Computed values

| Formula | Space group | Method | Result |
|---|---|---|---|
| Fr2NaLiTe2 | P-4m2 | PET-MAD-S 1.6 (machine-learned potential) | cell volume 234.8 Å³; number of atoms in the cell 6 |
| ZrTiMn4 | F-43m | PET-OMat-S (machine-learned potential) | cell volume 324.6 Å³; number of formula units Z 4 |
| Cs4Li3TaAs4 | I-42m | r2SCAN+rVV10 | cell volume 698.9 Å³; number of formula units Z 2; volume per atom 29.12 Å³ |
| MgClF (magnesium chloride fluoride) | P4/nmm | rev-vdW-DF2 | cell volume (6 atoms) 91.92 Å³ |
| α-molybdenum digermanide | - | MACE-MPA-0 (machine-learned potential) | cell volume 193.8 Å³; number of atoms in the cell 12 |
| AlBN2 | Pmmn | rev-vdW-DF2 | cell volume (8 atoms) 75.88 Å³ |
| LaMnSiH | P4/nmm | r2SCAN meta-GGA | cell volume (Z = 2) 138.2 Å³ |
| Cd3Hg3S3TeSe2 | P31m | Stillinger-Weber (force field) | cell volume 327.0 Å³; number of formula units Z 1 |
| SrCo2NbN3 | P4/nmm | r2SCAN meta-GGA | cell volume 189.6 Å³; number of formula units Z 2 |
| SrHgBr4 | I4_1/a | r2SCAN+rVV10 | cell volume 764.2 Å³; number of formula units Z 4 |
| OsSbTe | P2_1/c | r2SCAN meta-GGA | cell volume 269.8 Å³; number of formula units Z 4 |
| InGa2AlP4 | R3m | PET-MAD-S 1.6 (machine-learned potential) | cell volume (hexagonal axes) 519.5 Å³; number of formula units Z 3 |
| Ge4RuP4 | P1 | HSE12s | cell volume 161.4 Å³; number of atoms in the cell 9 |
| MgScCuTe3 | P2_1/m | PET-OMat-S (machine-learned potential) | cell volume (Z = 2) 308.7 Å³ |
| Pd2CuGa | P4/mmm | mBEEF | cell volume 54.05 Å³; number of atoms in the cell 4 |
| BaPtTe | P6_3/mmc | DFT (PBE) | cell volume 177.9 Å³; number of formula units Z 2 |